When K3Sr2SbO6 (C2/m) is calculated with r2SCAN shifted to the HSE06 gap, the n (λ = 589 nm, E nearly ⊥ ab) is 1.76, the real part of the refractive index at 589 nm with the electric field 3° off the a axis is 1.79 and the b-axis refractive index at 589 nm is 1.79.
We ran r2SCAN shifted to the HSE06 gap on FrCuCoS₂ (I4̄m2) and found that its refractive index for 589 nm light polarised normal to the c axis is 2.80 and its refractive index at 589 nm for light polarized along c is 2.26.
When KBiMnBr₆ (P3̄1c) is calculated with r2SCAN+U+rVV10 shifted to the HSE06 gap, the refractive index for 589 nm light polarised normal to the c axis is 2.08 and the refractive index at 589 nm for light polarized along c is 2.01.
When AgMn(IO3)3 (P-1) is calculated with r2SCAN+rVV10 shifted to the HSE06 gap, the RI (λ = 589 nm, close to the ac-plane normal) is 2.09, the RI at 589 nm (28° from the c axis) is 2.19 and the real part of the refractive index at 589 nm with the electric field 28° off the a axis is 2.20.
We ran r2SCAN+rVV10 shifted to the HSE06 gap on SrPtCl₆ (R3̄m) and found that its refractive index for 589 nm light polarised normal to the c axis is 2.22 and its refractive index at 589 nm for light polarized along c is 2.40.
When LiNiScF6 (P42nm) is calculated with r2SCAN+U shifted to the HSE06 gap, the refractive index for 589 nm light polarised normal to the c axis is 1.51 and the refractive index at 589 nm for light polarized along c is 1.54.
When NaLaCd₂O₄ (I4/mmm) is calculated with r2SCAN shifted to the HSE06 gap, the refractive index for 589 nm light polarised normal to the c axis is 2.19 and the refractive index at 589 nm for light polarized along c is 2.21.
When LiNi₆O₆F (I4/mmm) is calculated with r2SCAN+U shifted to the HSE06 gap, the refractive index for 589 nm light polarised normal to the c axis is 2.16 and the refractive index at 589 nm for light polarized along c is 2.10.
We ran r2SCAN+rVV10 shifted to the HSE06 gap on Ca6Sb3P (P21/c) and found that its RI at 589 nm (17° from the c axis) is 3.73, its real part of the refractive index at 589 nm with the electric field 18° off the a axis is 3.99 and its b-axis refractive index at 589 nm is 4.10.
When Mg₃Sc₂UN₆ (C2/m) is calculated with r2SCAN shifted to the HSE06 gap, the n(589 nm, E ⊥ ab) is 2.58, the b-axis refractive index at 589 nm is 2.77 and the a-axis refractive index at 589 nm is 2.79.
We ran r2SCAN+rVV10 shifted to the HSE06 gap on C₇H₉ClN₄O₄S (P1̄) and found that its real part of the refractive index at 589 nm with the electric field 36° off the a axis is 1.59, its RI at 589 nm (32° from the c axis) is 1.91 and its principal refractive index at 589 nm (32° from b) is 2.57.
When HgC3NH4Cl2 (P-1) is calculated with r2SCAN+rVV10 shifted to the HSE06 gap, the real part of the refractive index at 589 nm with the electric field 10° off the a axis is 1.81, the principal refractive index at 589 nm (31° from b) is 1.83 and the RI at 589 nm (25° from the c axis) is 1.98.